Calculated properties

At the EAM (force field) level, PtAg$_3$ (#194) (input structure in space group P63/mmc) shows an energy per atom referenced to the I4/mmm structure of 232.3 meV/atom.
According to PBEsol+SOC, SnTe (#194) (remark: doubtful: it includes the strain energy of another functional's geometry) has an energy per atom referenced to the I4/mmm structure of -24.51 meV/atom.